{"compound": "melt-quenched amorphous Hf27.9Al7.4O60.1N4.5", "method": "r2SCAN+rVV10", "remark": "a learned potential made the glass", "mean Born charge (Al) [e]": 3.02, "mean Born charge (Hf) [e]": 4.90, "mean Born charge (N) [e]": -2.96, "mean Born charge (O) [e]": -2.42}
{"compound": "tetragonal ordered Ge0.25Si0.75", "space_group": "P-4m2", "method": "DD-RSH-CAM with spin-orbit coupling", "calculated band gap [eV]": 0.83}
{"compound": "MgAgAs", "space_group": "Pnma", "method": "r²SCAN", "colour CIELAB (L*)": 74, "colour CIELAB (a*)": 1, "colour CIELAB (b*)": -5, "colour CIELAB (C*)": 5}
{"compound": "rhombohedral KAtO3", "space_group": "R3m", "method": "r2SCAN shifted to the HSE06 gap with spin–orbit coupling", "refractive index at long wavelengths": 2.60, "electronic permittivity": 6.77, "refractive index at 589 nm": 2.59, "birefringence at long wavelengths": 0.431, "birefringence at 589 nm": 0.270, "onset of direct absorption at 1 per μm [eV]": 0.98}
{"compound": "Y2OBr2", "space_group": "C2/m", "method": "vdW-DF3-opt2", "volume [Å³/atom]": 25.2}
{"compound": "triclinic Cs2Se2O7", "space_group": "P1", "method": "the RPA on formation and cohesion (on r2SCAN's orbitals)", "formation energy by the RPA [eV per atom]": -1.28}
{"compound": "hexagonal Zn4In2O7", "space_group": "P6_3/mmc", "method": "HSE06", "calculated band gap [eV]": 2.27}
{"compound": "tetragonal Al2Sc2Zr", "space_group": "I4/mmm", "method": "r2SCAN+SOC", "formation energy [eV/atom]": -0.18}
{"compound": "cubic ZrCo2Zn", "space_group": "Fm-3m", "system": "double counting: fixed, kelvin: 600", "method": "PBEsol+DMFT at 600 K with a fixed double counting, paramagnetic", "paramagnet's gap by DMFT [eV]": 0.0, "mass enhancement by DMFT": 1.40, "electronic heat capacity coefficient γ by DMFT, per formula unit [mJ/(mol K²)]": 3.3, "paramagnet's largest lasting local moment along one axis by DMFT [μB]": 0.10, "largest instantaneous local moment along one axis by DMFT [μB]": 1.41}
{"compound": "zinc-blende GaBi", "space_group": "F-43m", "system": "(311) surface", "method": "r2SCAN+rVV10", "surface energy [J/m2]": 0.74}
{"compound": "cubic Ti2Rh6B", "space_group": "Fm-3m", "method": "r²SCAN", "states at the Fermi level per eV per atom of its element (Ti 3d)": 0.20, "states at the Fermi level per eV per atom of its element (Rh 4d)": 0.71, "states at the Fermi level per eV per atom of its element (B 2p)": 0.073}
{"compound": "monoclinic SrCa2In2As4", "space_group": "C2/m", "method": "GGA-PBEsol", "calculated smallest direct gap [eV]": 0.472}
{"compound": "rhombohedral RbLiGa2H8", "space_group": "R-3", "method": "r2SCAN shifted to the HSE06 gap", "refractive index at long wavelengths": 1.68, "electronic permittivity": 2.81, "refractive index at 589 nm": 1.71, "birefringence at long wavelengths": 0.009, "birefringence at 589 nm": 0.009, "Abbe number": 31}
{"compound": "tetragonal Zr2Ni2Pd2InAl", "space_group": "P-4m2", "method": "r²SCAN", "field gradient Vzz (Ni) [×10²¹ V/m²]": -0.44, "field gradient's asymmetry (Ni)": 0.49, "quadrupole coupling size (Ni) [MHz]": 1.74, "highest NQR line (Ni) [MHz]": 0.904, "field gradient Vzz (Pd) [×10²¹ V/m²]": 1.50, "field gradient's asymmetry (Pd)": 0.02}
{"compound": "monoclinic Ti5O7(20-3) slab", "space_group": "C2/m", "method": "r²SCAN", "surface energy [J/m2]": 1.00}
{"compound": "orthorhombic Y4Ga3Sn", "space_group": "Pmm2", "method": "r²SCAN", "remark": "metallic, and in good metals electrons carry most of the heat", "bulk over shear modulus": 1.48, "longitudinal sound speed [km/s]": 4.89, "transverse sound speed [km/s]": 2.91, "mean sound speed [km/s]": 3.23, "Debye temperature [K]": 329, "minimum lattice thermal conductivity [W/(m K)]": 0.70}